Within r2SCAN+rVV10, TaOBr₂Cl (space group C2/m) (for T = 600 K) is found to have a phonon frequency at 50% of cumulative κ_lat (grain size 100 nm) of 148 1/cm and a phonon frequency at 90% of cumulative κ_lat (grain size 100 nm) of 741 1/cm.